Computed values

Calculations on Tl₃GdBr₆ (C2) with r2SCAN+rVV10 yield a cell volume V (20 atoms) of 759.6 Å³ and a volume per atom of 37.98 Å³.
With DFT (PBEsol), we obtain for In3Ga2AlAs6 (P3m1) a cell volume V of 305.1 Å³ and a number of atoms in the cell of 12.